First-principles data

[r²SCAN] Sr2Pt3In4 in P-62m: Pt 5d PDOS per atom integrated over occupied states = 9.2, DOS-weighted average of E − EF over occupied Pt 5d states = -3.10 eV, In 5s PDOS per atom integrated over occupied states = 1.3, DOS-weighted average of E − EF over occupied In 5s states = -5.71 eV, In 5p PDOS per atom integrated over occupied states = 2.2, DOS-weighted average of E − EF over occupied In 5p states = -3.00 eV
[r2SCAN+U] sodium iron trifluoride in Cmcm: Fe 3d PDOS per atom integrated over occupied states = 6.1, centroid of the occupied Fe 3d PDOS (E_VBM = 0) = -3.42 eV, F 2p PDOS per atom integrated over occupied states = 5.8, centroid of the occupied F 2p PDOS (E_VBM = 0) = -5.16 eV